[r²SCAN] Mo3Hg (Pm-3n, #223): theoretical density = 12.37 g/cm³, energy above the lowest-energy combination of other phases = 380 meV/atom, cohesive energy per atom = 3.96 eV per atom, electronic DOS g(EF) = 0.51 per eV per atom